First-principles data

With r²SCAN, we obtain for AcAg(SeO3)2 (space group R-3) a unit-cell volume (hexagonal axes) of 495.3 Å³ and a number of atoms in the cell of 30. Calculations on NaAsS2 (space group P21) with r²SCAN yield a unit cell volume of 189.7 Å³ and a number of atoms in the cell of 8. With revTPSS, we obtain for Ta₁₅Rh₄₀Ge₈ (space group Cm) a volume of the conventional unit cell (126 atoms) of 1830 Å³ and a volume per atom of 14.52 Å³. With PET-OMat-S (machine-learned potential), we obtain for SnSiGe2 (space group P-4m2) a unit cell volume of 102.7 Å³ and a number of formula units Z of 1. With PET-OMat-S (machine-learned potential), we obtain for Cu₂HgSnSTe₃ (space group Cm) a conventional cell volume of 457.5 Å³ and a number of formula units Z of 2. With PBEsol+D3, we obtain for Ba₃SSe₂ (space group Immm) a conventional cell volume (12 atoms) of 402.2 Å³. Calculations on RuCo (space group P3m1) with GGA-PBEsol yield a conventional cell volume (Z = 4) of 95.51 Å³. With r²SCAN, we obtain for Sc₄As₂PSe (space group P4/mmm) a unit cell volume (8 atoms) of 159.7 Å³ and a volume per atom of 19.97 Å³. Calculations on Sc₈CuRuRh₂ (space group I4/mmm) with r²SCAN+SOC yield a volume of the conventional unit cell of 478.5 Å³, a number of atoms in the cell of 24 and a volume per atom of 19.94 Å³. With r²SCAN+U, we obtain for Cs₂RbNpF₈ (space group I-4m2) a unit cell volume of 505.9 Å³, a number of atoms in the cell of 24 and a volume per atom of 21.08 Å³. Calculations on Ba₂InO₃F (space group P4/nmm) with HSE06 yield a cell volume V (Z = 2) of 242.9 Å³ and a volume per atom of 17.35 Å³. Calculations on Ba₇Ca₈Ni(O₂)₁₆ (space group P1) with r²SCAN yield a unit cell volume (Z = 1) of 711.4 Å³.